Calculated properties

K2CdSnS4 (I-4) / PET-MAD-S 1.6 (machine-learned potential) / cell volume V 459.3 Å³ / number of atoms in the cell 16
rhombohedral La<sub>4</sub>Al<sub>3</sub> (R-3, No. 148) / r2SCAN+SOC / unit-cell volume (hexagonal axes) 1200 Å³ / number of atoms in the cell 42 / volume per atom 28.57 Å³
hexagonal Pd<sub>2</sub>In<sub>3</sub> (P6<sub>3</sub>/mmc, No. 194) / rev-vdW-DF2 / unit cell volume (Z = 2) 220.6 Å³
rhombohedral In<sub>3</sub>Al<sub>2</sub>P<sub>2</sub>Sb<sub>3</sub> (R3m, No. 160) / PBEsol / cell volume V (hexagonal axes) 859.5 Å³ / number of formula units Z 3
rhombohedral KIrSe<sub>2</sub> (R3m, No. 160) / r2SCAN / unit-cell volume (hexagonal axes) 276.9 Å³ / number of atoms in the cell 12
hexagonal Mn<sub>3</sub>AlAs<sub>3</sub> (P6<sub>3</sub>mc, No. 186) / r2SCAN+rVV10 / unit cell volume (14 atoms) 278.9 Å³ / volume per atom 19.92 Å³
monoclinic Cs<sub>2</sub>Cr<sub>3</sub>Se<sub>4</sub> (Cm, No. 8) / r2SCAN / unit cell volume 549.7 Å³ / number of atoms in the cell 18 / volume per atom 30.54 Å³
monoclinic Na<sub>3</sub>MoRh<sub>2</sub>As<sub>3</sub> (P2<sub>1</sub>/m, No. 11) / r2SCAN / cell volume (Z = 2) 348.1 Å³
triclinic Au<sub>2</sub>ZrTiO<sub>5</sub> (P-1, No. 2) / r2SCAN+U / conventional cell volume (18 atoms) 263.2 Å³
tetragonal NiSi (P4/mmm, No. 123) / r2SCAN / unit cell volume (Z = 1) 21.86 Å³
C30H48O (P1) / r2SCAN+rVV10 / volume of the unit cell 583.8 Å³ / number of atoms in the cell 79
monoclinic NaNO<sub>3</sub> (Cc, No. 9) / r2SCAN / volume of the conventional unit cell (20 atoms) 251.2 Å³ / volume per atom 12.56 Å³
orthorhombic Pb<sub>3</sub>CdTe<sub>4</sub> (Pmmm, No. 47) / PET-OMAD-S (machine-learned potential) / cell volume V 254.5 Å³ / number of atoms in the cell 8
DyTaO4 (P2/c) / PBEsol (remark: not the ground state) / volume of the conventional unit cell (12 atoms) 145.9 Å³
cubic Nb (Im-3m, No. 229) / WC / unit cell volume 35.11 Å³ / number of atoms in the cell 2
monoclinic FeSiS (P2<sub>1</sub>/c, No. 14) / PBE / unit cell volume 158.5 Å³ / number of formula units Z 4
NbTe (P-6m2) / LDA / cell volume 41.35 Å³ / number of atoms in the cell 2
tetragonal Rb<sub>2</sub>CaMgAs<sub>2</sub> (P-4m2, No. 115) / LDA / unit cell volume (6 atoms) 177.7 Å³
monoclinic ScCrW<sub>4</sub> (Cm, No. 8) / r2SCAN+rVV10 / unit cell volume (12 atoms) 188.1 Å³
tetragonal Sr<sub>2</sub>SiAl<sub>7</sub> (P-4m2, No. 115) / PBEsol / unit cell volume (10 atoms) 214.9 Å³
GeSiO4 (F-43m) / LDA / conventional cell volume 454.3 Å³ / number of atoms in the cell 24 / volume per atom 18.93 Å³
orthorhombic HfGe<sub>2</sub>SiO<sub>8</sub> (Cmm2, No. 35) / PET-OMAD-S (machine-learned potential) / volume of the unit cell (24 atoms) 234.4 Å³
cubic TlAlO<sub>2</sub> (Fd-3m, No. 227) / r2SCAN / volume of the unit cell 511.1 Å³ / number of atoms in the cell 32
FeAgAl2 (P4/mmm) / r2SCAN / cell volume V 55.96 Å³ / number of atoms in the cell 4
tetragonal Ba<sub>6</sub>SnSiO<sub>10</sub> (I-42m, No. 121) / rigid-ion Morse (force field) / conventional cell volume (36 atoms) 645.8 Å³
cubic Rb<sub>2</sub>NaScCl<sub>6</sub> (Fm-3m, No. 225) / HSE06 / volume of the unit cell 1142 Å³ / number of atoms in the cell 40
orthorhombic Ba<sub>3</sub>ZrTi<sub>2</sub>O<sub>9</sub> (Amm2, No. 38) / rigid-ion Morse (force field) (remark: doubtful) / volume of the conventional unit cell (Z = 2) 404.0 Å³
Ba3Sr (Pmm2) / PBEsol / unit-cell volume (4 atoms) 225.8 Å³
tetragonal GaAlP<sub>2</sub> (P-4m2, No. 115) / WC / unit-cell volume 82.20 Å³ / number of formula units Z 1
B1 InN / optB88-vdW / cell volume V (8 atoms) 106.0 Å³
orthorhombic CuSb<sub>2</sub> (Pnnm, No. 58) / AM05 / volume of the unit cell 134.8 Å³ / number of atoms in the cell 6
triclinic Cs<sub>24</sub>Sn<sub>7</sub>P<sub>2</sub>Te<sub>23</sub> (P1, No. 1) / HSEsol / cell volume V (Z = 1) 2536 Å³